Simulation summary

At the DFT (r2SCAN) level, NpPd2Ge2 (space group P21/m) shows a total magnetic moment per formula unit of 0.00 μB.
According to DFT (r2SCAN), CoNi12Ga3 (space group P4/mmm) has a total magnetic moment per formula unit of 7.28 μB.
According to DFT (r2SCAN), BaSiS3 (space group Pnma) has a total magnetic moment per formula unit of 0.00 μB.
At the r²SCAN+U level, TiVO4 (titanium vanadium oxide) (space group C2/m) (remark: the magnetic order is undecided) shows a total magnetic moment per formula unit of 1.00 μB.
According to rev-vdW-DF2, Sc2Co3In intermetallic (space group P6_3/mmc) (remark: doubtful) has a total magnetic moment per formula unit of 1.17 μB.
At the DFT (PBE) level, Ca2CoNi6P4 (calcium cobalt nickel phosphide) (space group Pmn2_1) shows a total magnetic moment per formula unit of 0.00 μB.
According to DFT (r2SCAN), AuSbP2 (space group I-42d) has a total magnetic moment per formula unit of 0.00 μB.
At the r²SCAN+SOC level, HfCr2In (space group P4/mmm) (remark: not the ground state) shows a total magnetic moment per formula unit of 4.99 μB.